Computed values

When Li2GeO3 (Cmc2_1) is calculated with r2SCAN, the maximum TSM electromechanical coupling k² is 11.5 %, the largest effective e_31 of a substrate-clamped film is 0.74 C m⁻² and the max. energy harvesting FoM is 7.4 GPa.